Simulation summary

Ca4SeTe3 (R3m) was studied in HSE06, where its unit-cell volume (hexagonal axes) equals 1012 Å³, its number of atoms in the cell equals 24 and its volume per atom equals 42.16 Å³.

Within r2SCAN+rVV10, PdIrSe6 (P-1, no. 2) is found to have a cell volume V (8 atoms) of 184.8 Å³.